Computed values

compound	symmetry	case	theory	longest C bond length in the first coordination shell [Å]	volumetric strain [%]
monoclinic C2H6Br2SSe	P2_1/c	under 0.5 GPa pressure	r2SCAN+D3(BJ)	1.090	-3.953
triclinic C12H12Cl4AuN2	P-1	under 2 GPa pressure	r2SCAN+D3(BJ)	1.440	-8.863